DFT results

FeSeO (P21/c) (at 20 GPa) was studied in PBEsol+DMFT, where its maximum instantaneous local moment of a d shell equals 1.321 Bohr magnetons.